Simulation summary

Zr₂MnFe₃ (No. 166)
functional: r²SCAN + spin-orbit coupling
magnetic anisotropy constant: 0.48 MJ/m³
magnetic anisotropy energy: 0.068 meV per magnetic atom
magnetic anisotropy field: 1.3 T
magnetic hardness parameter: 0.85
bound on the energy product: 165 kJ/m³
spin magnetisation: 0.91 T

CaMnNiP₂ (No. 119)
functional: r²SCAN + spin-orbit coupling
magnetic anisotropy constant: -0.51 MJ/m³
magnetic anisotropy energy: -0.24 meV per magnetic atom
spin magnetisation: 0.53 T

V₂Rh₃Zn (No. 123)
functional: r²SCAN + spin-orbit coupling
magnetic anisotropy constant: -0.13 MJ/m³
magnetic anisotropy energy: -0.034 meV per magnetic atom

Ag₂GaCrF₈ (No. 65)
functional: r²SCAN + spin-orbit coupling
magnetic anisotropy constant: 0.056 MJ/m³
magnetic anisotropy energy: 0.059 meV per magnetic atom
magnetic anisotropy field: 0.68 T
magnetic hardness parameter: 1.28
bound on the energy product: 8 kJ/m³
spin magnetisation: 0.21 T

CsMn(CO₃)₂ (No. 2)
functional: r²SCAN + spin-orbit coupling
magnetic anisotropy constant: 0.74 MJ/m³
magnetic anisotropy energy: 0.65 meV per magnetic atom

Y₂FeAu (No. 123)
functional: r²SCAN + spin-orbit coupling
magnetic anisotropy constant: -0.97 MJ/m³
magnetic anisotropy energy: -0.54 meV per magnetic atom

VCoNiIr (No. 47)
functional: r²SCAN + spin-orbit coupling
magnetic anisotropy constant: 3.09 MJ/m³
magnetic anisotropy energy: 0.46 meV per magnetic atom
magnetic anisotropy field: 37 T
magnetic hardness parameter: 9.51
bound on the energy product: 9 kJ/m³
spin magnetisation: 0.21 T

CsFeCr₂O₈ (No. 12)
functional: r²SCAN + spin-orbit coupling
magnetic anisotropy constant: 0.028 MJ/m³
magnetic anisotropy energy: 0.036 meV per magnetic atom

CuCd₂F₈ (No. 12)
functional: r²SCAN + spin-orbit coupling
magnetic anisotropy constant: 0.041 MJ/m³
magnetic anisotropy energy: 0.035 meV per magnetic atom

SrMn2S4 (Fdd2)
functional: r²SCAN + spin-orbit coupling
magnetic anisotropy constant: 0.60 MJ/m³
magnetic anisotropy energy: 0.29 meV per magnetic atom

Fe₂Pd₉Zn (No. 123)
functional: r²SCAN + spin-orbit coupling
magnetic anisotropy constant: -0.44 MJ/m³
magnetic anisotropy energy: -0.24 meV per magnetic atom
spin magnetisation: 0.62 T

Cr₃RhB₃ (No. 63)
functional: r²SCAN + spin-orbit coupling
magnetic anisotropy constant: 1.00 MJ/m³
magnetic anisotropy energy: 0.14 meV per magnetic atom

MnRuIrAl (No. 216)
functional: r²SCAN + spin-orbit coupling
magnetic anisotropy constant: 11.1 MJ/m³
magnetic anisotropy energy: 3.7 meV per magnetic atom

Ta2MoCo9 (P4/mmm)
functional: r²SCAN + spin-orbit coupling
magnetic anisotropy constant: -0.098 MJ/m³
magnetic anisotropy energy: -0.0095 meV per magnetic atom
spin magnetisation: 0.38 T

V4SnC2S (P-6m2)
functional: r²SCAN + spin-orbit coupling
magnetic anisotropy constant: 0.048 MJ/m³
magnetic anisotropy energy: 0.015 meV per magnetic atom

CrTa₂Se₆ (No. 12)
functional: r²SCAN + spin-orbit coupling
magnetic anisotropy constant: 0.37 MJ/m³
magnetic anisotropy energy: 0.47 meV per magnetic atom
spin magnetisation: 0.15 T

LaCo₉Ge₄ (No. 140)
functional: r²SCAN + spin-orbit coupling
magnetic anisotropy constant: 0.55 MJ/m³
magnetic anisotropy energy: 0.072 meV per magnetic atom
magnetic anisotropy field: 1.7 T
magnetic hardness parameter: 1.01
bound on the energy product: 135 kJ/m³
spin magnetisation: 0.82 T

LaMnNiGe2 (I-4m2)
functional: r²SCAN + spin-orbit coupling
magnetic anisotropy constant: -0.36 MJ/m³
spin magnetisation: 0.52 T

CoRu₄Ir (No. 38)
functional: r²SCAN + spin-orbit coupling
magnetic anisotropy constant: 0.15 MJ/m³
magnetic anisotropy energy: 0.075 meV per magnetic atom

Sr₂FeIr₂ (No. 71)
functional: r²SCAN + spin-orbit coupling
magnetic anisotropy constant: 2.90 MJ/m³
magnetic anisotropy energy: 2.0 meV per magnetic atom

Sr₆MnO₈ (No. 225)
functional: r²SCAN + spin-orbit coupling
magnetic anisotropy constant: -0.0023 MJ/m³
magnetic anisotropy energy: -0.0036 meV per magnetic atom

K₃Li₂RuF₉ (No. 164)
functional: r²SCAN + spin-orbit coupling
magnetic anisotropy constant: -6.05 MJ/m³
magnetic anisotropy energy: -7.6 meV per magnetic atom
spin magnetisation: 0.12 T

TaCoAu (Cmcm)
functional: r²SCAN + spin-orbit coupling
magnetic anisotropy constant: 1.77 MJ/m³
magnetic anisotropy energy: 0.50 meV per magnetic atom

CaFe₄Si₆ (No. 121)
functional: r²SCAN + spin-orbit coupling
magnetic anisotropy constant: 0.27 MJ/m³
magnetic anisotropy energy: 0.064 meV per magnetic atom

CrTeSe₄ (No. 10)
functional: r²SCAN + spin-orbit coupling
magnetic anisotropy constant: 0.67 MJ/m³
magnetic anisotropy energy: 0.60 meV per magnetic atom
spin magnetisation: 0.18 T

MnPt₃Zn₄ (No. 139)
functional: r²SCAN + spin-orbit coupling
magnetic anisotropy constant: -2.82 MJ/m³
magnetic anisotropy energy: -2.0 meV per magnetic atom
spin magnetisation: 0.39 T

Hf₅Fe₄Ag (No. 123)
functional: r²SCAN + spin-orbit coupling
magnetic anisotropy constant: 0.69 MJ/m³
magnetic anisotropy energy: 0.18 meV per magnetic atom

FePd₅ (No. 189)
functional: r²SCAN + spin-orbit coupling
magnetic anisotropy constant: -0.62 MJ/m³
magnetic anisotropy energy: -0.34 meV per magnetic atom
spin magnetisation: 0.67 T